formula; functional; remark; result
amorphous Sn0.78Zn0.15Ga0.07O1.815; r2SCAN+rVV10; "a learned potential made the glass; this method failed its lab check; its conductivities tend to be low"; thermal conductivity at 600 K from Allen-Feldman theory 0.913 W m⁻¹ K⁻¹
amorphous N0.55Si0.4H0.05 (ρ = 2.577 g/cm³); r2SCAN+rVV10; "a learned potential made the glass; the glass is under strong stress; this method failed its lab check; its conductivities tend to be low"; thermal conductivity at 600 K from Allen-Feldman theory 1.57 W m⁻¹ K⁻¹
amorphous Hf51Y28Al21 oxynitride with 47% N; r2SCAN+rVV10; "a learned potential made the glass; this method failed its lab check; its conductivities tend to be low"; thermal conductivity at 600 K from Allen-Feldman theory 0.894 W m⁻¹ K⁻¹
amorphous As19Se81; r2SCAN+rVV10; "a learned potential made the glass; this method failed its lab check; its conductivities tend to be low"; "thermal conductivity at 100 K from Allen-Feldman theory 0.129 W m⁻¹ K⁻¹; thermal conductivity at 150 K from Allen-Feldman theory 0.135 W m⁻¹ K⁻¹; thermal conductivity at 200 K from Allen-Feldman theory 0.138 W m⁻¹ K⁻¹; thermal conductivity at 250 K from Allen-Feldman theory 0.140 W m⁻¹ K⁻¹; thermal conductivity at 400 K from Allen-Feldman theory 0.141 W m⁻¹ K⁻¹; thermal conductivity at 500 K from Allen-Feldman theory 0.142 W m⁻¹ K⁻¹"
amorphous As12Sb19Se31Te38; r2SCAN+rVV10; "a learned potential made the glass; this method failed its lab check; its conductivities tend to be low"; thermal conductivity at 600 K from Allen-Feldman theory 0.146 W m⁻¹ K⁻¹
amorphous Si0.72Ba0.28OxNy (N/(N+O) = 0.4); r2SCAN+rVV10; "a learned potential made the glass; this method failed its lab check; its conductivities tend to be low"; thermal conductivity at 600 K from Allen-Feldman theory 0.834 W m⁻¹ K⁻¹
amorphous Zr47Ti31Hf11Mg11 oxide; r2SCAN+rVV10; "a learned potential made the glass; this method failed its lab check; its conductivities tend to be low"; "thermal conductivity at 100 K from Allen-Feldman theory 0.482 W m⁻¹ K⁻¹; thermal conductivity at 150 K from Allen-Feldman theory 0.708 W m⁻¹ K⁻¹; thermal conductivity at 200 K from Allen-Feldman theory 0.872 W m⁻¹ K⁻¹; thermal conductivity at 250 K from Allen-Feldman theory 0.989 W m⁻¹ K⁻¹; thermal conductivity at 400 K from Allen-Feldman theory 1.17 W m⁻¹ K⁻¹; thermal conductivity at 500 K from Allen-Feldman theory 1.23 W m⁻¹ K⁻¹"
amorphous Al0.51Mg0.49O1.255; r2SCAN+rVV10; "a learned potential made the glass; this method failed its lab check; its conductivities tend to be low"; "thermal conductivity at 100 K from Allen-Feldman theory 0.606 W m⁻¹ K⁻¹; thermal conductivity at 150 K from Allen-Feldman theory 0.945 W m⁻¹ K⁻¹; thermal conductivity at 200 K from Allen-Feldman theory 1.19 W m⁻¹ K⁻¹; thermal conductivity at 250 K from Allen-Feldman theory 1.36 W m⁻¹ K⁻¹; thermal conductivity at 400 K from Allen-Feldman theory 1.64 W m⁻¹ K⁻¹; thermal conductivity at 500 K from Allen-Feldman theory 1.72 W m⁻¹ K⁻¹"
amorphous Zr0.66Al0.22Ti0.12O1.89; r2SCAN+rVV10; "a learned potential made the glass; this method failed its lab check; its conductivities tend to be low"; "thermal conductivity at 100 K from Allen-Feldman theory 0.477 W m⁻¹ K⁻¹; thermal conductivity at 150 K from Allen-Feldman theory 0.699 W m⁻¹ K⁻¹; thermal conductivity at 200 K from Allen-Feldman theory 0.863 W m⁻¹ K⁻¹; thermal conductivity at 250 K from Allen-Feldman theory 0.980 W m⁻¹ K⁻¹; thermal conductivity at 400 K from Allen-Feldman theory 1.17 W m⁻¹ K⁻¹; thermal conductivity at 500 K from Allen-Feldman theory 1.23 W m⁻¹ K⁻¹"
amorphous Ta0.54Nb0.36Si0.1O2.45; r2SCAN+rVV10; "a learned potential made the glass; this method failed its lab check; its conductivities tend to be low"; thermal conductivity at 600 K from Allen-Feldman theory 0.779 W m⁻¹ K⁻¹
amorphous Sn80Al20 oxide; r2SCAN+rVV10; "a learned potential made the glass; this method failed its lab check; its conductivities tend to be low"; thermal conductivity at 600 K from Allen-Feldman theory 0.989 W m⁻¹ K⁻¹
amorphous Ag20Ge19S50Si11; r2SCAN+rVV10; "a learned potential made the glass; this method failed its lab check; its conductivities tend to be low"; thermal conductivity at 600 K from Allen-Feldman theory 0.238 W m⁻¹ K⁻¹
amorphous C0.55H0.33Si0.12 (ρ = 2.372 g/cm³); r2SCAN+rVV10; "a learned potential made the glass; the glass is under strong stress; this method failed its lab check; its conductivities tend to be low"; thermal conductivity at 600 K from Allen-Feldman theory 1.43 W m⁻¹ K⁻¹
amorphous Ge29Sb14Se57; r2SCAN+rVV10; "a learned potential made the glass; this method failed its lab check; its conductivities tend to be low"; thermal conductivity at 600 K from Allen-Feldman theory 0.175 W m⁻¹ K⁻¹
amorphous Ge49Te28Se23; r2SCAN+rVV10; "a learned potential made the glass; this method failed its lab check; its conductivities tend to be low"; thermal conductivity at 600 K from Allen-Feldman theory 0.185 W m⁻¹ K⁻¹
amorphous Bi68Ga22Pb10 oxide; r2SCAN+rVV10; "a learned potential made the glass; this method failed its lab check; its conductivities tend to be low"; thermal conductivity at 600 K from Allen-Feldman theory 0.486 W m⁻¹ K⁻¹
amorphous Al0.55La0.29Nb0.16O1.66; r2SCAN+rVV10; "a learned potential made the glass; this method failed its lab check; its conductivities tend to be low"; "thermal conductivity at 100 K from Allen-Feldman theory 0.411 W m⁻¹ K⁻¹; thermal conductivity at 150 K from Allen-Feldman theory 0.584 W m⁻¹ K⁻¹; thermal conductivity at 200 K from Allen-Feldman theory 0.710 W m⁻¹ K⁻¹; thermal conductivity at 250 K from Allen-Feldman theory 0.803 W m⁻¹ K⁻¹; thermal conductivity at 400 K from Allen-Feldman theory 0.955 W m⁻¹ K⁻¹; thermal conductivity at 500 K from Allen-Feldman theory 1.00 W m⁻¹ K⁻¹"
amorphous SiOxNy (N/(N+O) = 0.85); r2SCAN+rVV10; "a learned potential made the glass; this method failed its lab check; its conductivities tend to be low"; "thermal conductivity at 100 K from Allen-Feldman theory 0.490 W m⁻¹ K⁻¹; thermal conductivity at 150 K from Allen-Feldman theory 0.809 W m⁻¹ K⁻¹; thermal conductivity at 200 K from Allen-Feldman theory 1.06 W m⁻¹ K⁻¹; thermal conductivity at 250 K from Allen-Feldman theory 1.25 W m⁻¹ K⁻¹; thermal conductivity at 400 K from Allen-Feldman theory 1.59 W m⁻¹ K⁻¹; thermal conductivity at 500 K from Allen-Feldman theory 1.71 W m⁻¹ K⁻¹"
amorphous Ge12Sb19Se31Te38; r2SCAN+rVV10; "a learned potential made the glass; this method failed its lab check; its conductivities tend to be low"; "thermal conductivity at 100 K from Allen-Feldman theory 0.130 W m⁻¹ K⁻¹; thermal conductivity at 150 K from Allen-Feldman theory 0.135 W m⁻¹ K⁻¹; thermal conductivity at 200 K from Allen-Feldman theory 0.137 W m⁻¹ K⁻¹; thermal conductivity at 250 K from Allen-Feldman theory 0.138 W m⁻¹ K⁻¹; thermal conductivity at 400 K from Allen-Feldman theory 0.140 W m⁻¹ K⁻¹; thermal conductivity at 500 K from Allen-Feldman theory 0.140 W m⁻¹ K⁻¹"
amorphous Ti0.84Pb0.08W0.08O2; r2SCAN+rVV10; "a learned potential made the glass; this method failed its lab check; its conductivities tend to be low"; thermal conductivity at 600 K from Allen-Feldman theory 1.17 W m⁻¹ K⁻¹
amorphous Ge24In20Te56; r2SCAN+rVV10; "a learned potential made the glass; this method failed its lab check; its conductivities tend to be low"; thermal conductivity at 600 K from Allen-Feldman theory 0.156 W m⁻¹ K⁻¹
amorphous Sb16Te84; r2SCAN+rVV10; "a learned potential made the glass; this method failed its lab check; its conductivities tend to be low"; "thermal conductivity at 100 K from Allen-Feldman theory 0.145 W m⁻¹ K⁻¹; thermal conductivity at 150 K from Allen-Feldman theory 0.151 W m⁻¹ K⁻¹; thermal conductivity at 200 K from Allen-Feldman theory 0.153 W m⁻¹ K⁻¹; thermal conductivity at 250 K from Allen-Feldman theory 0.154 W m⁻¹ K⁻¹; thermal conductivity at 400 K from Allen-Feldman theory 0.155 W m⁻¹ K⁻¹; thermal conductivity at 500 K from Allen-Feldman theory 0.155 W m⁻¹ K⁻¹"
amorphous Zr0.5Te0.5O2; r2SCAN+rVV10; "a learned potential made the glass; this method failed its lab check; its conductivities tend to be low"; thermal conductivity at 600 K from Allen-Feldman theory 0.763 W m⁻¹ K⁻¹
amorphous Ge26S25Te49; r2SCAN+rVV10; "a learned potential made the glass; this method failed its lab check; its conductivities tend to be low"; "thermal conductivity at 100 K from Allen-Feldman theory 0.116 W m⁻¹ K⁻¹; thermal conductivity at 150 K from Allen-Feldman theory 0.122 W m⁻¹ K⁻¹; thermal conductivity at 200 K from Allen-Feldman theory 0.125 W m⁻¹ K⁻¹; thermal conductivity at 250 K from Allen-Feldman theory 0.126 W m⁻¹ K⁻¹; thermal conductivity at 400 K from Allen-Feldman theory 0.128 W m⁻¹ K⁻¹; thermal conductivity at 500 K from Allen-Feldman theory 0.128 W m⁻¹ K⁻¹"